Calculated properties

DFT-r2SCAN run on Sc5MgAl3 (space group P63/mcm) finished: energy above the convex hull = 13 meV per atom, cohesive energy = 3.98 eV atom⁻¹, electronic DOS g(EF) = 0.71 per eV per atom, unrenormalised electronic heat capacity coefficient = 15.03 mJ/(mol K²), volumetric mass density = 2.91 g/cm^3
DFT-r2SCAN run on AgRuO3 (space group Pmmm) finished: energy above the convex hull = 14 meV per atom, cohesive energy = 4.33 eV atom⁻¹, electronic DOS g(EF) = 0.46 per eV per atom, unrenormalised electronic heat capacity coefficient = 5.45 mJ/(mol K²), volumetric mass density = 7.12 g/cm^3